ordered CaSn₀.₅Si₀.₅Te₃ (Pnma, orthorhombic)
functional: r2SCAN
mean atomic volume: 36.6 Å³/atom

LaBiInS4Cl (Cm)
functional: WC
ΔH_mix relative to Bi₂InS₄Cl (C2/m) and La₂InS₄Cl (C2/m): -10.10 meV atom⁻¹

Rb₂CuPtO₄ (Amm2, orthorhombic)
functional: r2SCAN
mean atomic volume: 20.7 Å³/atom

glassy Si–Ge–O (31.3 at.% Si, 2 at.% Ge and 66.7 at.% O)
functional: r2SCAN+rVV10
remark: a learned potential made the glass
density ρ: 2.281 g/cc
Young's modulus of elasticity: 66.927 GPa
mean cationic coordination number ⟨CN⟩: 4.010
mean bond length: 1.628 angstrom
ΔE_form: -2.886 eV/atom